DFT (PBE) run on RbLuSe2 (R-3m), +1.5% uniaxial strain along [0001] finished: energy relative to the unstrained cell = 1.216 meV/atom, uniaxial stress, positive in tension = 0.887 GPa
VASP (PBEsol with hybrid band edges) run on AlSb, doped with 10^18.5 cm⁻³ Si, grown at 525 °C with anion share 0.2 finished: log10 of the holes per cm³ = 17.99, acceptor level = 0.0288 eV, log10 of the solubility per cm³ = 17.90, supersaturation = 0.119 eV
DFT (r2SCAN) run on LiCaNiF6 (C2/c) finished: density = 3.42 g/cm³, energy above competing phases = 11 meV/atom, cohesive energy = 4.51 eV/atom
self-consistent phonons (a learned potential corrected by r2SCAN, on DFT's structure as the potential relaxed it when warm) run on SrGaSiH (P3m1), temperature: 300 finished: lowest static frequency in the superlattice at 300 K by SCPH in a potential corrected to r2SCAN = 47 cm⁻¹, static frequency of the softest mode that doubles the cell at 300 K by SCPH in a potential corrected to r2SCAN = 80 cm⁻¹, static frequency of the lowest optical mode at Γ at 300 K by SCPH in a potential corrected to r2SCAN = 123 cm⁻¹, static frequency of the lowest optical mode at Γ, if it's polar, at 300 K by SCPH in a potential corrected to r2SCAN = 123 cm⁻¹, anharmonicity σ at 300 K by SCPH in a potential corrected to r2SCAN = 0.31, vibrational free energy at 300 K by SCPH in a potential corrected to r2SCAN = 31.5 meV per atom
PBE+D4 run on cadmium(II) chloride (R-3m), 2D slab, thickness of 2 layers finished: cleavage energy = 0.19 J/m2
DFT (PBE) run on NiB2S2 (P-6m2), no spin finished: density = 3.99 g/cm³, cohesive energy = 4.79 eV/atom, states at Fermi level = 0.10 per eV per atom
DFT (PBEsol) run on ordered Sc0.5Al0.5N (P-4m2), in the unit cell of GaAlN2 finished: mean distance to the nearest neighbour = 1.888 Å, mean distance from the Sc site to its 4 nearest neighbours = 1.996 Å
PBEsol on HSE06 bands + SOC run on AlH3 (R-3c), +1.5% biaxial strain in the (0001) plane finished: electron mobility at 300 K (mean over directions) = 688.6 cm²/(V s), electron mobility at 300 K (in the strained plane, on average) = 504.7 cm²/(V s), electron mobility at 300 K (normal to the strained plane) = 1056 cm²/(V s)